According to r2SCAN, orthorhombic Ti13Si3 (space group Pmm2) has a net magnetic moment of 0.20 μB/formula unit.

At the HSE06 level, tetragonal GaFeV2N (space group P4/mmm) (remark: doubtful) shows a net magnetic moment of 0.15 μB/formula unit.

According to r2SCAN, tetragonal RuZrN2 (space group P4/mmm) has a net magnetic moment of 0.43 μB/formula unit.

According to r2SCAN, Ta2Fe3Ge (space group P63/mmc) has a net magnetic moment of 0.00 μB/formula unit.

At the LAK level, hexagonal NiRuCo2 (space group P-6m2) (remark: not the ground state) shows a net magnetic moment of 5.59 μB/formula unit.

At the r2SCAN level, orthorhombic Sn16NiCa47O16 (space group Fmm2) (remark: the magnetic order is undecided) shows a net magnetic moment of 0.97 μB/formula unit.

At the r2SCAN level, orthorhombic NbMg2N3 (space group Cmc2_1) shows a net magnetic moment of 0.00 μB/formula unit.

At the r2SCAN+U level, Mn2Ge3O8 (space group C2/m) shows a net magnetic moment of 0.00 μB/formula unit.

According to PBEsol, tetragonal Zn2TiGe (space group P4/mmm) has a net magnetic moment of 0.00 μB/formula unit.

According to r2SCAN, hexagonal W3Y2Cs2O13 (space group P6_3/mmc) has a net magnetic moment of 0.00 μB/formula unit.

At the r2SCAN level, cubic MoCaCs2F6 (space group Fm-3m) shows a net magnetic moment of 0.00 μB/formula unit.

At the HSE06 level, tetragonal Ca3BN3 (space group P4/mmm) shows a net magnetic moment of 0.00 μB/formula unit.

At the r2SCAN level, D019 Co3Mo (remark: other calculations of this phase find no net moment) shows a net magnetic moment of 1.92 μB/formula unit.

According to PW91, CrNbO4 (space group Cmmm) (remark: other calculations of this phase find no net moment) has a net magnetic moment of 2.99 μB/formula unit.

According to HSE06+D3, monoclinic TiGeBr6 (space group C2) has a net magnetic moment of 0.00 μB/formula unit.

At the LDA level, Hf2MoMn3 (space group R-3m) shows a net magnetic moment of 2.24 μB/formula unit.

According to PBE, K3CoGe4 (space group Pmmn) (remark: another spin order may be lower) has a net magnetic moment of 0.60 μB/formula unit.

According to r2SCAN, trigonal Ga4Sc2O9 (space group P-3c1) has a net magnetic moment of 0.00 μB/formula unit.

According to LDA, monoclinic Sn2Cu3NiCo2 (space group Pm) (remark: another spin order may be lower) has a net magnetic moment of 1.55 μB/formula unit.

At the r2SCAN level, monoclinic InYO2F2 (space group P2_1) shows a net magnetic moment of 0.00 μB/formula unit.

At the r2SCAN level, tetragonal InFr2Br5 (space group P4/mmm) shows a net magnetic moment of 0.00 μB/formula unit.

According to PBE, trigonal silver oxide (space group P-3m1) has a net magnetic moment of 0.00 μB/formula unit.

At the r2SCAN level, orthorhombic GaAgAu2 (space group Pmc2_1) shows a net magnetic moment of 0.00 μB/formula unit.

At the PBE level, Cr2VSbO8 (space group Imm2) shows a net magnetic moment of 0.00 μB/formula unit.